{"compound": "Cmc21 Si2N2O(010) on R-3m YOF(0001)", "method": "r²SCAN+rVV10 with HSE06 band edges", "barrier height for holes going from Si2N2O to YOF [eV]": 1.52, "barrier height for electrons going from YOF to Si2N2O [eV]": 1.52}
{"compound": "Tc2N (technetium nitride)", "space_group": "P6_3/mmc", "method": "DFT (r2SCAN)", "absolute value of eQV_zz/h at the nitrogen nucleus [MHz]": 0.579, "N NQR frequency ν_NQR (highest line) [MHz]": 0.434}
{"compound": "Ho-Rh-Sn compound HoRhSn", "space_group": "P-62m", "method": "DFT (r2SCAN)", "B0 [GPa]": 119}
{"compound": "KPtNpS3", "space_group": "Cmcm", "method": "DFT (r2SCAN)", "density of states at the Fermi level with spin-orbit coupling [per eV per atom]": 0.46}
{"compound": "Cs2RbCr2Cl7 (cesium rubidium chromium chloride)", "space_group": "I4/mmm", "method": "r²SCAN+U+rVV10", "spin polarization of the current [%]": 100}
{"compound": "film of cubic C(100) on rock-salt NiO(100)", "method": "r²SCAN+rVV10", "shortest distance across the interface [Å]": 1.43}
{"compound": "Bi2NiO6", "space_group": "Pnnm", "method": "r²SCAN+U", "electron effective mass m* [m_e]": 1.30}
{"compound": "Sr-Sc-In compound SrScIn", "space_group": "P4/nmm", "system": "(100) face, 12.3 Å thick layer", "method": "DFT (r2SCAN)", "surface ionisation energy [eV]": 3.3}
{"compound": "La-Cu-Sn compound La8CuSn2", "space_group": "C2/m", "method": "DFT (r2SCAN)", "R(450 nm) [%]": 53, "R(550 nm) [%]": 57, "R(633 nm) [%]": 58, "R(650 nm) [%]": 59}
{"compound": "Y(HSeO3)(SeO3)·2H2O", "space_group": "P2_12_12_1", "method": "r²SCAN+rVV10", "me*[010] [m_e]": 4.7, "electron effective mass me* along the a direction [m_e]": 6.0, "electron m* (∥ c) [m_e]": 6.8}
{"compound": "Pb7 Se1 Te6", "space_group": "P-1", "system": "neutral Pb-site vacancy (site 1 of 4), supercell of 28 atoms", "method": "DFT (r2SCAN)", "mean radial displacement of the defect's first coordination shell (positive outward) [Å]": -0.006, "greatest distance moved by any host atom [Å]": 0.213}
{"compound": "SrLuCuS3 (strontium lutetium copper sulfide)", "space_group": "Cmcm", "system": "H at an interstitial site", "method": "r²SCAN with HSE06 band edges", "zero-phonon transition energy for hole capture by the q = -1 defect [eV]": 1.42, "Franck–Condon relaxation energy on hole trapping by the -1 charge state [eV]": 0.58, "average phonon energy for hole capture in charge state -1 [meV]": 67, "lower bound on the Huang–Rhys factor S for hole capture in charge state -1": 8.7, "ΔEb (classical, nonradiative hole capture, q = -1) [eV]": 0.31, "PL peak position for radiative hole capture by the -1 charge state [eV]": 0.84}
{"compound": "Y-Mo-Al compound YMo2Al4", "space_group": "I4/mmm", "method": "MACE-MPA-0 (machine-learned potential)", "lowest optical phonon frequency at Γ (imaginary shown as negative) [cm^-1]": 105.1}
{"compound": "Ta2WRu", "space_group": "Fm-3m", "system": "neutral Ru-on-W antisite, 32-atom cell", "method": "DFT (PBEsol)", "average DOS within approximately ±0.4 eV of the Fermi level [states/eV per atom]": 0.512}
{"compound": "NaHoSe2", "space_group": "R-3m", "system": "electrons", "method": "r²SCAN+SOC", "thermoelectric power at 600 K and a carrier density of 1e+18 cm⁻³ [μV/K]": -619, "thermoelectric power at 600 K and a carrier density of 1e+19 cm⁻³ [μV/K]": -421, "thermoelectric power at 600 K and a carrier density of 1e+20 cm⁻³ [μV/K]": -229, "thermoelectric power at 600 K and a carrier density of 1e+21 cm⁻³ [μV/K]": -81}
{"compound": "Cs2RbHg2Br7 (cesium rubidium mercury bromide)", "space_group": "I4/mmm", "method": "r²SCAN+rVV10 shifted to the HSE06 gap", "n∞": 2.04, "high-frequency dielectric constant ε∞": 4.16, "index of refraction n for 589 nm light": 2.24, "optical birefringence (λ → ∞)": 0.020, "Δn(589 nm)": 0.109, "lowest photon energy with direct absorption coefficient α_dir ≥ 1 μm⁻¹ [eV]": 1.80}
{"compound": "Au1 Cl2 Cs4 H1", "space_group": "P2/m", "system": "uniaxial ε_[010] = +1.5%, ε⊥ = 0", "method": "DFT (PBEsol)", "remark": "without LO-TO splitting", "ω_max(Γ) [cm^-1]": 401}
{"compound": "Co3Al3Si (cobalt aluminum silicide)", "space_group": "R-3m", "method": "DFT (r2SCAN)", "DOS at the Fermi level [per eV per atom]": 0.36}
{"compound": "m-hafnium oxide", "system": "complex formed by Hf-site Nb and a Hf-site vacancy", "method": "hybrid DFT (HSE06)", "remark": "the host may rearrange around Nb_Hf–v_Hf(+1); Nb_Hf–v_Hf can rearrange into a lower defect", "trap level Et − Ev (3-/+) [eV]": 1.79, "trap depth Ec − Et (3-/+) [eV]": 3.90}
{"compound": "Dy6TlSi2 (dysprosium thallium silicide)", "space_group": "P-62m", "method": "DFT (r2SCAN)", "density [g/cm^3]": 8.62, "energy above the convex hull of competing phases [meV atom⁻¹]": 82, "density of states at the Fermi energy [per eV per atom]": 0.46}
{"compound": "K2ZnGeBr6", "space_group": "R3", "method": "r²SCAN+rVV10", "minimum Zn–Br interatomic distance [Å]": 2.33, "minimum Ge–Br interatomic distance [Å]": 2.54, "minimum K–Br interatomic distance [Å]": 3.27}
{"compound": "Hf-Ti-Sn compound HfTiSn", "space_group": "P-62m", "method": "DFT (r2SCAN)", "heat of formation [eV/atom]": -0.4}
{"compound": "Zr4CoRu3Si4 (zirconium cobalt ruthenium silicide)", "space_group": "P-1", "method": "SevenNet-l3i5 (machine-learned potential)", "remark": "doubtful: it relaxed to a cell whose proportions differ from the given one's by over 8%", "GH [GPa]": 56.52, "Hill-averaged Young's modulus [GPa]": 153.5, "highest zone-center phonon frequency of the computed cell [cm^-1]": 383.8, "mixing enthalpy with respect to Cmcm ZrCoSi and Cmcm ZrRuSi [meV atom⁻¹]": -13.05, "Poisson's ratio νH in the Hill approximation": 0.357, "polycrystalline P-wave velocity [km/s]": 5.934}
{"compound": "Ge2 In1 Sb1 Te5", "space_group": "P3m1", "method": "r²SCAN+rVV10", "B0 [GPa]": 33}